Computed values

InAs/GaAs0.1875Sb0.8125 heterojunction grown on InAs(001) | HSE06 with spin–orbit coupling | electron barrier from the first layer into the second: 0.649 eV | hole barrier from the first layer into the second: -0.527 eV | calculated first layer's gap: 0.300 eV | calculated second layer's gap: 0.422 eV
AlAs/Al0.5Ga0.5As heterojunction grown on GaAs(001) | HSE06 with spin–orbit coupling | electron barrier from the first layer into the second: 0.281 eV | hole barrier from the first layer into the second: -0.297 eV | calculated first layer's gap: 1.971 eV | calculated second layer's gap: 1.956 eV
Hg0.0625Mg0.9375Te/In0.8125Al0.1875Sb heterojunction grown on CdS0.1875Te0.8125(110) | HSE06 with spin–orbit coupling (remark: this method failed a lab check: barrier for electrons) | electron barrier from the first layer into the second: -0.948 eV
Al0.5Ga0.5As0.3125Sb0.6875/In0.6875Ga0.3125P0.875Sb0.125 heterojunction grown on InP(110) | HSE06 with spin–orbit coupling | electron barrier from the first layer into the second: -0.609 eV | hole barrier from the first layer into the second: 0.524 eV | calculated first layer's gap: 1.114 eV | calculated second layer's gap: 1.029 eV
La0.5Y0.5Ga0.5Lu0.5O3/LaAl0.5Sc0.5O3 heterojunction grown on Ca0.5Pb0.5Sn0.5Ti0.5O3(001) | a dielectric-dependent hybrid with spin–orbit coupling (remark: this method failed a lab check: barrier for electrons) | electron barrier from the first layer into the second: -0.515 eV
Zn0.875Mg0.125S0.4375Se0.3125Te0.25/ZnSe heterojunction grown on GaAs(110) | HSE06 with spin–orbit coupling | electron barrier from the first layer into the second: -0.079 eV | hole barrier from the first layer into the second: 0.154 eV | calculated first layer's gap: 2.243 eV | calculated second layer's gap: 2.318 eV
GaAs0.75Sb0.25/Al0.75Ga0.25As0.4375Sb0.5625 heterojunction grown on AlAs0.5Sb0.5(001) | HSE06 with spin–orbit coupling | electron barrier from the first layer into the second: 0.739 eV | hole barrier from the first layer into the second: 0.245 eV | calculated first layer's gap: 0.527 eV | calculated second layer's gap: 1.51 eV
In0.4375Ga0.5625As/GaAs0.5Sb0.5 on In0.5Al0.5As(001) | HSE06 with spin–orbit coupling | electron barrier from the first layer into the second: 0.459 eV | hole barrier from the first layer into the second: -0.350 eV | calculated first layer's gap: 0.645 eV | calculated second layer's gap: 0.754 eV
In0.9375Ga0.0625As/In0.8125Ga0.1875As heterojunction grown on InAs(001) | HSE06 with spin–orbit coupling | electron barrier from the first layer into the second: 0.027 eV | hole barrier from the first layer into the second: -0.042 eV | calculated first layer's gap: 0.277 eV | calculated second layer's gap: 0.262 eV
MgS0.4375Se0.5625/Cd0.125Mg0.875S0.625Se0.375 heterojunction grown on GaAs(001) | HSE06 with spin–orbit coupling | electron barrier from the first layer into the second: -0.200 eV | hole barrier from the first layer into the second: -0.0322 eV | calculated first layer's gap: 3.72 eV | calculated second layer's gap: 3.49 eV
Al0.5625Ga0.4375As/Ge on Ge(110) | HSE06 with spin–orbit coupling (remark: this method failed a lab check: barrier for electrons) | electron barrier from the first layer into the second: -0.275 eV
In0.0625Al0.9375As0.6875Sb0.3125/Hg0.0625Zn0.9375S0.125Te0.875 heterojunction grown on CdS0.625Se0.375(110) | HSE06 with spin–orbit coupling (remark: this method failed a lab check: barrier for electrons) | electron barrier from the first layer into the second: 0.113 eV